crystal & symmetry & case & method & lattice thermal conductivity along the a axis [W m⁻¹ K⁻¹] & κ$_{lat}$ (b axis) [W m⁻¹ K⁻¹] & κ$_{L}$,c [W m⁻¹ K⁻¹] \\
\hline
Al5O3N3 & Pmm2 & at 300 K & r2SCAN meta-GGA & 140 & 36 & 65 \\